Calculated properties

- BBi$_{2}$Pd$_{6}$ (Fm$\bar{3}$m): DFT-r2SCAN unit-cell volume 595.8 Å³, number of formula units Z 4
- Ta$_{4}$TiW (P4/mmm): PET-MAD-S 1.6 (machine-learned potential) unit cell volume 105.0 Å³, number of atoms in the cell 6
- GePb (P6$_{3}$mc): PET-MAD-S 1.6 (machine-learned potential) cell volume (4 atoms) 128.9 Å³, volume per atom 32.22 Å³
- SrPdZnAl2 (I4mm): DFT-HSE06 unit cell volume (10 atoms) 207.5 Å³